Task: estimate the r2SCAN+rVV10 result for the rubidium potassium lithium iodide RbKLiI3 (C2/m, No. 12).
Answer: rubidium electric field gradient (Vzz) -0.39 ×10²¹ V/m², Rb quadrupolar asymmetry parameter ηQ 0.77, unsigned quadrupole coupling constant (QCC) of Rb 1.26 MHz, position of the highest-frequency peak in the rubidium NQR spectrum 0.689 MHz, potassium electric field gradient (Vzz) 0.24 ×10²¹ V/m² and K quadrupolar asymmetry parameter ηQ 0.97

Q: What does r²SCAN give for WPd5Ag2 (I4/mmm)?
A: The tungsten electric field gradient (Vzz) is -3.57 ×10²¹ V/m², the W quadrupolar asymmetry parameter ηQ is 0.00, the silver electric field gradient (Vzz) is -1.45 ×10²¹ V/m² and the Ag quadrupolar asymmetry parameter ηQ is 0.00.

Task: estimate the r²SCAN result for the Hf-Mn-Co compound Hf2MnCo2 (Immm, No. 71).
Answer: hafnium electric field gradient (Vzz) -7.87 ×10²¹ V/m², Hf quadrupolar asymmetry parameter ηQ 0.24, unsigned quadrupole coupling constant (QCC) of Hf 641 MHz, position of the highest-frequency peak in the hafnium NQR spectrum 137 MHz, manganese electric field gradient (Vzz) 8.54 ×10²¹ V/m² and Mn quadrupolar asymmetry parameter ηQ 0.33

Task: estimate the r²SCAN result for WTeO6 (Fm-3m).
Answer: tungsten electric field gradient (Vzz) 0.00 ×10²¹ V/m², tellurium electric field gradient (Vzz) 0.00 ×10²¹ V/m², oxygen electric field gradient (Vzz) 12.6 ×10²¹ V/m², O quadrupolar asymmetry parameter ηQ 0.00, unsigned quadrupole coupling constant (QCC) of O 7.78 MHz and position of the highest-frequency peak in the oxygen NQR spectrum 2.33 MHz

Task: estimate the r²SCAN result for the Sc-Zr-Cu compound ScZr2Cu (P4mm, No. 99).
Answer: scandium electric field gradient (Vzz) -0.36 ×10²¹ V/m², Sc quadrupolar asymmetry parameter ηQ 0.00, unsigned quadrupole coupling constant (QCC) of Sc 1.92 MHz, position of the highest-frequency peak in the scandium NQR spectrum 0.411 MHz, copper electric field gradient (Vzz) -1.95 ×10²¹ V/m² and Cu quadrupolar asymmetry parameter ηQ 0.00

Task: estimate the r²SCAN result for Zr2TiZnN (P4/mmm).
Answer: nitrogen electric field gradient (Vzz) -1.80 ×10²¹ V/m², N quadrupolar asymmetry parameter ηQ 0.00, unsigned quadrupole coupling constant (QCC) of N 0.892 MHz and position of the highest-frequency peak in the nitrogen NQR spectrum 0.669 MHz

Q: What does r²SCAN give for the scandium nickel platinum silicide Sc2NiPt3Si4 (P-4m2, No. 115)?
A: The scandium electric field gradient (Vzz) is 2.06 ×10²¹ V/m², the Sc quadrupolar asymmetry parameter ηQ is 0.03, the unsigned quadrupole coupling constant (QCC) of Sc is 11.0 MHz, the position of the highest-frequency peak in the scandium NQR spectrum is 2.35 MHz, the nickel electric field gradient (Vzz) is -3.59 ×10²¹ V/m² and the Ni quadrupolar asymmetry parameter ηQ is 0.00.

Q: What does r²SCAN give for the Hf-Ni-Pt compound Hf4NiPt (I422, No. 97)?
A: The nickel electric field gradient (Vzz) is 0.69 ×10²¹ V/m² and the Ni quadrupolar asymmetry parameter ηQ is 0.00.

Q: What does r²SCAN give for MgIn3Sn2 (Cmmm)?
A: The magnesium electric field gradient (Vzz) is 0.23 ×10²¹ V/m², the Mg quadrupolar asymmetry parameter ηQ is 0.78, the unsigned quadrupole coupling constant (QCC) of Mg is 1.12 MHz, the position of the highest-frequency peak in the magnesium NQR spectrum is 0.307 MHz, the tin electric field gradient (Vzz) is -4.34 ×10²¹ V/m² and the Sn quadrupolar asymmetry parameter ηQ is 0.30.

Q: What does r²SCAN give for the calcium gadolinium nickel phosphide CaGdNi2P2 (P63/mmc, No. 194)?
A: The calcium electric field gradient (Vzz) is -1.20 ×10²¹ V/m², the Ca quadrupolar asymmetry parameter ηQ is 0.00, the unsigned quadrupole coupling constant (QCC) of Ca is 1.19 MHz, the position of the highest-frequency peak in the calcium NQR spectrum is 0.254 MHz, the gadolinium electric field gradient (Vzz) is -5.43 ×10²¹ V/m² and the Gd quadrupolar asymmetry parameter ηQ is 0.00.

Task: estimate the r²SCAN result for the barium lutetium gold oxide Ba2LuAuO6 (Fm-3m, No. 225).
Answer: barium electric field gradient (Vzz) 0.00 ×10²¹ V/m², lutetium electric field gradient (Vzz) 0.00 ×10²¹ V/m², gold electric field gradient (Vzz) 0.00 ×10²¹ V/m², oxygen electric field gradient (Vzz) 15.5 ×10²¹ V/m², O quadrupolar asymmetry parameter ηQ 0.00 and unsigned quadrupole coupling constant (QCC) of O 9.60 MHz

Q: What does r²SCAN give for the Sr-Pd-Al compound Sr3Pd3Al (C2/m, No. 12)?
A: The aluminum electric field gradient (Vzz) is 0.46 ×10²¹ V/m², the Al quadrupolar asymmetry parameter ηQ is 0.98, the unsigned quadrupole coupling constant (QCC) of Al is 1.63 MHz and the position of the highest-frequency peak in the aluminum NQR spectrum is 0.432 MHz.

Q: What does r2SCAN+rVV10 give for Ba4AsOTe (Cmcm, No. 63)?
A: The arsenic electric field gradient (Vzz) is -4.79 ×10²¹ V/m², the As quadrupolar asymmetry parameter ηQ is 0.93, the unsigned quadrupole coupling constant (QCC) of As is 36.0 MHz, the position of the highest-frequency peak in the arsenic NQR spectrum is 20.5 MHz, the oxygen electric field gradient (Vzz) is 3.39 ×10²¹ V/m² and the O quadrupolar asymmetry parameter ηQ is 0.09.

Task: estimate the r²SCAN result for the Ba-Pd-Sn compound Ba2Pd2Sn (Immm, No. 71).
Answer: barium electric field gradient (Vzz) -9.81 ×10²¹ V/m², Ba quadrupolar asymmetry parameter ηQ 0.59, unsigned quadrupole coupling constant (QCC) of Ba 56.0 MHz, position of the highest-frequency peak in the barium NQR spectrum 29.6 MHz, palladium electric field gradient (Vzz) 9.94 ×10²¹ V/m² and Pd quadrupolar asymmetry parameter ηQ 0.36

Task: estimate the r2SCAN+rVV10 result for the Ba-Ni compound Ba2Ni3 (P-3m1, No. 164).
Answer: barium electric field gradient (Vzz) -10.5 ×10²¹ V/m², Ba quadrupolar asymmetry parameter ηQ 0.00, unsigned quadrupole coupling constant (QCC) of Ba 60.1 MHz and position of the highest-frequency peak in the barium NQR spectrum 30.1 MHz

Task: estimate the r²SCAN result for the Ag-Au-Zn compound AgAuZn3 (Pnma, No. 62).
Answer: silver electric field gradient (Vzz) -2.39 ×10²¹ V/m² and Ag quadrupolar asymmetry parameter ηQ 0.91